DFT results

Compound  Space group  Theory  Remark  Result
Hf4NiGa  P4/mcc, #124  r2SCAN  -  ρ 12.5 g cm⁻³
In–Ge–Te glass (12 at.% In, 7 at.% Ge and 81 at.% Te)  -  r²SCAN+rVV10  a learned potential made the glass  mass density 5.650 g cm⁻³; E-modulus 20.507 GPa; average coordination number 2.707; avg. bond length 2.810 Å; formation energy per atom -0.022 eV/atom